Computed values

| Crystal | Space group | Case | Method | Remark | Result |
|---|---|---|---|---|---|
| Fe$_{3}$Co$_{7}$ | C2/m | - | r2SCAN+rVV10 | - | spectral width of the hyperbolic region 0.00 eV; chroma 1; CIELAB lightness 77; redness (a*) 0.00; CIELAB b* 1; lowest principal plasma energy 7.21 eV |
| Zn$_{3}$In$_{2}$S$_{6}$ | P3m1 | - | r2SCAN with spin–orbit coupling | The undoped crystal's own electrons and holes change the coefficient by 10 μV/K or more up to 10¹⁹ per cm³ at 600 K and up to 10¹⁹ at 900 K, and the second set's often at heavier doping and lower temperature too. Those values, of which some even have their sign reversed, hang on the gap, and on giving electrons and holes the same relaxation time. r2SCAN usually makes a gap too narrow. HSE06 gives these bands a gap of 0.74 eV | intrinsic σ/τ at 300 K 0.0032 ×10¹⁸ per Ω m s; intrinsic σ/τ at 600 K 0.16 ×10¹⁸ per Ω m s; intrinsic σ/τ at 900 K 0.70 ×10¹⁸ per Ω m s |
| Ba$_{4}$In$_{6}$O$_{13}$(010) slab | Iba2 | top layer InO, then O | r2SCAN | - | tensile surface stress τ averaged over in-plane directions 0.8 N/m |
| CuZrTiSe$_{4}$ | Imma | - | r2SCAN | - | elastic stiffness constant C$_{11}$ 113 GPa; elastic stiffness constant C$_{12}$ 49.3 GPa; elastic stiffness constant C$_{13}$ 57.0 GPa; elastic stiffness constant C$_{22}$ 123 GPa; elastic stiffness constant C$_{23}$ 57.3 GPa; elastic stiffness constant C$_{33}$ 106 GPa |